DFT results

When Sr<sub>2</sub>FeAlO<sub>6</sub> in No. 225 is calculated with r²SCAN+U, the interband absorption edge is 0.77 eV, the solar absorptivity of the opaque material is 67 %, the visible light transmission (VLT) through a 10 nm film is 46 % and the ⟨ε<sub>2</sub>^inter⟩ (800–2500 nm) is 3.2.
We ran r²SCAN+rVV10 on LaIrI in No. 164 and found that its interband absorption edge is 0.70 eV, its solar absorptivity of the opaque material is 61 %, its visible light transmission (VLT) through a 10 nm film is 41 %, its spectral extent of optical hyperbolicity is 0.00 eV and its ⟨ε<sub>2</sub>^inter⟩ (800–2500 nm) is 8.4.
We ran DFT (r2SCAN) on ordered SrCuAs<sub>0.5</sub>P<sub>0.5</sub> in No. 187 and found that its interband absorption edge is 1.48 eV, its solar absorptivity of the opaque material is 62 %, its visible light transmission (VLT) through a 10 nm film is 24 %, its spectral extent of optical hyperbolicity is 0.00 eV and its ⟨ε<sub>2</sub>^inter⟩ (800–2500 nm) is 0.32.
We ran DFT (r2SCAN) on SrPt in No. 62 and found that its interband absorption edge is 0.34 eV, its solar absorptivity of the opaque material is 52 %, its visible light transmission (VLT) through a 10 nm film is 37 %, its spectral extent of optical hyperbolicity is 0.00 eV and its ⟨ε<sub>2</sub>^inter⟩ (800–2500 nm) is 28.